Crystal; Method; Minimum Mn–O interatomic distance [Å]; Minimum Tl–O interatomic distance [Å]
pyrochlore Tl2Mn2O7; r²SCAN+U; 1.91; 2.15